a-Si$_{17.9}$Al$_{7.7}$Ge$_{5.5}$Zn$_{5.5}$O$_{63.6}$ by r2SCAN+rVV10 (remark: a learned potential made the glass) => density 2.801 g/cm^3, E 59.266 GPa, avg. CN of cations 4.036, average bond length 1.727 Å, formation energy E$_{f}$ -2.625 eV per atom
Sr$_{3}$P$_{4}$ (space group Fdd2) by r2SCAN+rVV10 => density 3.56 g/cm^3, formation energy with respect to competing phases -21 meV/atom, cohesion energy 4.02 eV per atom